Formula; Symmetry; Case; Functional; Remark; Result; experiment
RbAu3Se2; P-3m1, no. 164; -; r2SCAN+rVV10; -; "lattice vibrational entropy at 50 K 84.6 J/(mol K); lattice vibrational entropy at 100 K 159.0 J/(mol K); lattice vibrational entropy at 200 K 250.8 J/(mol K); lattice vibrational entropy at 298 K 308.4 J/(mol K); lattice vibrational entropy at 600 K 411.6 J/(mol K); lattice vibrational entropy at 1000 K 487.2 J/(mol K)"; -
KTeOF3; P21, no. 4; -; r2SCAN; -; "Cv(50 K) 46.2 J/(mol K); Cv(100 K) 79.8 J/(mol K); Cv(200 K) 113.4 J/(mol K); Cv(298 K) 127.8 J/(mol K); Cv(600 K) 142.8 J/(mol K); Cv(1000 K) 147.0 J/(mol K)"; -
Mg5Au3Sn; P63/mcm, no. 193; -; r2SCAN; -; "E_hull 93 meV per atom; E_coh 2.86 eV/atom; density of states at the Fermi level 0.27 per eV per atom; γ_band 5.76 mJ/(mol K²); theoretical density 7.91 g/cm^3; formation energy E_f calculated with spin–orbit coupling (SOC) -0.415 eV/atom"; -
Ti2C; Pnnm, no. 58; at the lattice parameters of Sc2C; PBEsol+DMFT; -; γ 7.467 mJ/(mol K²); -
LaPd2As2; P4/nmm, no. 129; -; r2SCAN; -; "E_hull 0.0 meV per atom; E_coh 4.59 eV/atom; density of states at the Fermi level 0.32 per eV per atom; γ_band 3.75 mJ/(mol K²); theoretical density 8.45 g/cm^3"; LaPd2As2 (ThCr2Si2 type, collapsed tetragonal, I4/mmm): Sommerfeld coefficient = 5.55 mJ/(mol K²) (specific heat)
Co4Ga3Ge; P4/mmm, no. 123; -; PBEsol+DMFT; -; γ 33.472 mJ/(mol K²); -
ZrRu2Sb; P4/mmm, no. 123; -; PBEsol+DMFT; -; γ 3.936 mJ/(mol K²); -
Co3Si; Cmcm, no. 63; -; PBEsol+DMFT; -; γ 48.32 mJ/(mol K²); -
La9Mg2In; P4/mmm; -; r2SCAN; -; "E_hull 86 meV per atom; E_coh 3.53 eV/atom; density of states at the Fermi level 1.10 per eV per atom; γ_band 31.2 mJ/(mol K²); theoretical density 5.80 g/cm^3"; -
Y4CoNi3; Pmm2; -; r2SCAN; -; "E_hull 28 meV per atom; E_coh 4.68 eV/atom; density of states at the Fermi level 0.72 per eV per atom; γ_band 13.52 mJ/(mol K²); theoretical density 6.01 g/cm^3"; -
CoSn4(010) surface; Ccce, no. 68; t_film = 5.7 Å; PBEsol+DMFT; doubtful: the k-mesh, or the interpolation on it, may be too coarse; γ 16.280 mJ/(mol K²); -
ScGeTaO6; P42nm, no. 102; -; r2SCAN; -; "lattice vibrational entropy at 50 K 7.2 J/(mol K); lattice vibrational entropy at 100 K 30.6 J/(mol K); lattice vibrational entropy at 200 K 91.8 J/(mol K); lattice vibrational entropy at 298 K 150.3 J/(mol K); lattice vibrational entropy at 600 K 281.7 J/(mol K); lattice vibrational entropy at 1000 K 389.7 J/(mol K)"; -
YMgIn; P63/mmc, no. 194; -; r2SCAN; -; "E_hull 37 meV per atom; E_coh 3.23 eV/atom; density of states at the Fermi level 0.54 per eV per atom; γ_band 3.84 mJ/(mol K²); theoretical density 5.02 g/cm^3"; -
BiTiSbO6; P312; -; r2SCAN; -; "lattice vibrational entropy at 50 K 18.0 J/(mol K); lattice vibrational entropy at 100 K 54.0 J/(mol K); lattice vibrational entropy at 200 K 124.2 J/(mol K); lattice vibrational entropy at 298 K 186.3 J/(mol K); lattice vibrational entropy at 600 K 321.3 J/(mol K); lattice vibrational entropy at 1000 K 430.2 J/(mol K)"; -
Hf4SnC2P; P-6m2; -; r2SCAN; -; "E_hull 27 meV per atom; E_coh 6.96 eV/atom; density of states at the Fermi level 0.22 per eV per atom; γ_band 4.16 mJ/(mol K²); theoretical density 11.33 g/cm^3; formation energy E_f calculated with spin–orbit coupling (SOC) -1.043 eV/atom"; -
LuNi5; P6/mmm; -; PBEsol+DMFT; -; γ 37.986 mJ/(mol K²); -
Na5Be2BF12; I41/acd, no. 142; element: Na; a learned potential, harmonic, on a structure that the potential relaxed and DFT didn't; -; "upper-to-lower edge frequency ratio of the lowest phonon band gap (machine-learning potential, 1 if no gap) 1.07; zero-point energy from a machine-learned potential 67.0 meV per atom; vibrational entropy at 298 K from a machine-learning potential 432 J/(mol K); sodium phonon band centre from a machine-learned interatomic potential 194 cm^-1; MLIP-predicted per-axis RMS thermal displacement of Na atoms at 298 K 0.128 Å"; -
Sc3CoIn; P63/mmc, no. 194; -; PBEsol+DMFT; -; γ 13.730 mJ/(mol K²); -
Y2Pt2O7; Fd-3m; -; r2SCAN; -; "lattice vibrational entropy at 50 K 10 J/(mol K); lattice vibrational entropy at 100 K 44 J/(mol K); lattice vibrational entropy at 200 K 124 J/(mol K); lattice vibrational entropy at 298 K 197 J/(mol K); lattice vibrational entropy at 600 K 359 J/(mol K); lattice vibrational entropy at 1000 K 492 J/(mol K)"; -
Ta4Ru; I4/m; -; PBEsol+DMFT; -; γ 7.330 mJ/(mol K²); -
V6C3P; R3, no. 146; -; PBEsol+DMFT; -; γ 27.06 mJ/(mol K²); -
NiRh2Ir; I4/mmm; -; r2SCAN; -; "E_hull 14 meV per atom; E_coh 5.67 eV/atom; density of states at the Fermi level 1.03 per eV per atom; γ_band 9.68 mJ/(mol K²); theoretical density 14.45 g/cm^3; formation energy E_f calculated with spin–orbit coupling (SOC) -0.010 eV/atom"; -
NbMo6; R-3m; -; PBEsol+DMFT; -; γ 9.072 mJ/(mol K²); -
Hf2NiPt; P21/m; -; r2SCAN; -; "E_hull 5 meV per atom; E_coh 6.62 eV/atom; density of states at the Fermi level 0.52 per eV per atom; γ_band 4.92 mJ/(mol K²); theoretical density 14.58 g/cm^3; formation energy E_f calculated with spin–orbit coupling (SOC) -0.863 eV/atom"; -
CsNiScS3; P21/m, no. 11; -; r2SCAN+rVV10; -; "E_hull 62 meV per atom; E_coh 4.67 eV/atom; density of states at the Fermi level 0.25 per eV per atom; γ_band 3.54 mJ/(mol K²); theoretical density 3.73 g/cm^3"; -
TiIr5P; P4/mmm, no. 123; -; PBEsol+DMFT; -; γ 8.029 mJ/(mol K²); -
Mg2SeS; R-3m, no. 166; -; r2SCAN, harmonic; -; "upper-to-lower edge frequency ratio of the lowest phonon band gap (r2SCAN, 1 if no gap) 1; E_ZPE (r2SCAN) 36.2 meV per atom; harmonic vibrational entropy at 298 K from r2SCAN 116.0 J/(mol K)"; -
HfMnCo2Ir2Ga2; P-4m2; -; r2SCAN; -; "E_hull 0.0 meV per atom; E_coh 5.43 eV/atom; density of states at the Fermi level 0.22 per eV per atom; γ_band 4.08 mJ/(mol K²); theoretical density 13.14 g/cm^3; formation energy E_f calculated with spin–orbit coupling (SOC) -0.558 eV/atom"; -
Pd8SbP2; C2/m; -; PBEsol+DMFT; -; γ 9.21 mJ/(mol K²); -
Zr5PtSb3; P63/mcm, no. 193; -; r2SCAN; -; "E_hull 0.0 meV per atom; E_coh 5.56 eV/atom; density of states at the Fermi level 0.55 per eV per atom; γ_band 11.61 mJ/(mol K²); theoretical density 8.80 g/cm^3; formation energy E_f calculated with spin–orbit coupling (SOC) -0.910 eV/atom"; -
Fe3CoMn2; C2/m, no. 12; -; PBEsol+DMFT; -; γ 49.068 mJ/(mol K²); -
Ta2RuPt; Cmmm, no. 65; uniaxially strained by +0.8% along [001]; PBEsol+DMFT; -; γ 4.992 mJ/(mol K²); -